Simulation summary

Calculations on MgSnO2 (space group P4mm) with r2SCAN+D3(BJ) yield a unit-cell volume of 68.91 Å³, a number of atoms in the cell of 4 and a volume per atom of 17.23 Å³.
With PET-OMat-S (machine-learned potential), we obtain for MnPtPdNi (space group Pmmm) a unit-cell volume of 55.51 Å³ and a number of formula units Z of 1.